Task: estimate the r2SCAN+rVV10 result for Ba₆N₃ClF₂ [P3̄m1].
Answer: unit cell volume (Z = 1) 288.2 Å³

Q: What does MACE-MPA-0 (machine-learned potential) give for Sr₂LaNbO₆ (strontium lanthanum niobium oxide) [Amm2]?
A: The unit cell volume is 368.5 Å³ and the number of formula units Z is 2.

Q: What does r²SCAN give for Li₂V₂SeS₅ [P1]?
A: The unit cell volume is 229.7 Å³ and the number of formula units Z is 1.

Q: What does GGA-PBE give for CsLaIrO₄ (cesium lanthanum iridium oxide) [I4mm]?
A: The unit cell volume (14 atoms) is 213.5 Å³.

Task: estimate the r²SCAN result for intermetallic Nb₅VCoCu [Pmm2].
Answer: unit cell volume 126.0 Å³ and number of formula units Z 1

Task: estimate the GGA-PBE result for zinc-blende CoO.
Answer: unit cell volume (Z = 4) 90.08 Å³ and volume per atom 11.26 Å³

Task: estimate the r²SCAN result for Mg5Zr4 [I4/mmm].
Answer: unit cell volume 409.8 Å³ and number of formula units Z 2

Task: estimate the MACE-MPA-0 (machine-learned potential) result for Ba₂YLuO₅ (barium yttrium lutetium oxide) [P1].
Answer: unit cell volume 336.3 Å³ and number of formula units Z 2

Q: What does GGA-PBEsol give for Ag2ZnGeSe3Te [Cm]?
A: The unit cell volume is 407.5 Å³ and the number of formula units Z is 2.

Task: estimate the r²SCAN result for IrSbSe [Pca2₁].
Answer: unit cell volume 241.7 Å³, number of atoms in the cell 12 and volume per atom 20.14 Å³

Q: What does PET-MAD-S 1.6 (machine-learned potential) give for InGaWO₆ (indium gallium tungsten oxide) [P3̄1c]?
A: The unit cell volume is 204.6 Å³ and the number of atoms in the cell is 18.

Q: What does r²SCAN give for Cu5Mg [R32]?
A: The unit cell volume (hexagonal axes) is 223.0 Å³ and the number of formula units Z is 3.

Task: estimate the r²SCAN result for Zr₂TiN₂ (zirconium titanium nitride) [Immm].
Answer: unit cell volume (Z = 2) 133.9 Å³ and volume per atom 13.39 Å³

Q: What does GFN1-xTB (tight binding) give for GeSn2 [P3m1]?
A: The unit cell volume (Z = 4) is 364.9 Å³ and the volume per atom is 30.41 Å³.

Task: estimate the PET-OMAD-S (machine-learned potential) result for MoPtSi [I4mm].
Answer: unit cell volume (6 atoms) 84.61 Å³ and volume per atom 14.10 Å³

Task: estimate the r2SCAN+U result for Ag₄NiCo₂MnO₈ [P2/m].
Answer: unit cell volume 181.1 Å³ and number of formula units Z 1

Q: What does OFR2 give for HfRuN (hafnium ruthenium nitride) [P4/nmm]?
A: The unit cell volume is 74.19 Å³, the number of atoms in the cell is 6 and the volume per atom is 12.36 Å³.

Q: What does PBE+D3(BJ) give for Ga₃AlSb₄ (gallium aluminum antimonide) [Cc]?
A: The unit cell volume is 939.5 Å³ and the number of formula units Z is 4.

Q: What does r²SCAN give for LaRh2Al5 [Immm]?
A: The unit cell volume is 292.3 Å³ and the number of atoms in the cell is 16.

Q: What does r²SCAN give for TbMg [Pm-3m]?
A: The unit cell volume (Z = 1) is 54.98 Å³ and the volume per atom is 27.49 Å³.

Q: What does r2SCAN+rVV10 give for K₆Si₂O₇ [P2₁/c]?
A: The unit cell volume (30 atoms) is 499.2 Å³.

Task: estimate the EAM (force field) result for W6PtCu [Pm-3].
Answer: unit cell volume (8 atoms) 129.3 Å³

Q: What does GGA-PBEsol give for CTiO4 [Cmmm]?
A: The unit cell volume (Z = 2) is 97.72 Å³.

Task: estimate the GGA-PBEsol result for intermetallic Sr₂PtAl [R3m].
Answer: unit cell volume (hexagonal axes, Z = 3) 394.0 Å³

Q: What does r²SCAN give for intermetallic TiNiIn₅ [P4/mmm]?
A: The unit cell volume is 143.4 Å³ and the number of atoms in the cell is 7.

Task: estimate the r²SCAN result for Gd₃AlO₆ (gadolinium aluminum oxide) [Cmc2₁].
Answer: unit cell volume 545.2 Å³ and number of atoms in the cell 40

Task: estimate the r2SCAN+U result for SrLaFeO₄ (strontium lanthanum iron oxide) [P4/nmm].
Answer: unit cell volume 191.8 Å³, number of atoms in the cell 14 and volume per atom 13.70 Å³

Task: estimate the GGA-PBEsol result for LuBi₂O₄Cl [P4/mmm].
Answer: unit cell volume (8 atoms) 128.4 Å³

Q: What does r2SCAN+U+rVV10 give for Mg₂TiCl₆ (magnesium titanium chloride) [P3̄1m]?
A: The unit cell volume is 202.4 Å³ and the number of atoms in the cell is 9.

Q: What does MACE-MPA-0 (machine-learned potential) give for intermetallic ScMn₂Ga₄ [I4/mmm]?
A: The unit cell volume (Z = 2) is 215.7 Å³.

Task: estimate the SG4 result for Ni3Ga [I4/mmm].
Answer: unit cell volume (Z = 2) 88.25 Å³

Q: What does MACE-MPA-0 (machine-learned potential) give for Sc₃Se (scandium selenide) [Cmcm]?
A: The unit cell volume (Z = 4) is 342.1 Å³ and the volume per atom is 21.38 Å³.